DFT results

Calculations on V2Mn3Au (P63/mmc) with DFT-PBEsol yield a unit cell volume (Z = 2) of 150.8 Å³.
Calculations on MgMoN₂ (P6₃/mmc) with AM05 yield a unit cell volume of 76.09 Å³ and a number of formula units Z of 2.
With MACE-MPA-0 (machine-learned potential), we obtain for Sc4PdCo3 (R-3m) a unit cell volume (hexagonal axes) of 381.9 Å³ and a number of formula units Z of 3.
With DFT (r2SCAN), we obtain for In2C (P2/m) a unit cell volume of 1022 Å³, a number of formula units Z of 16 and a volume per atom of 21.30 Å³.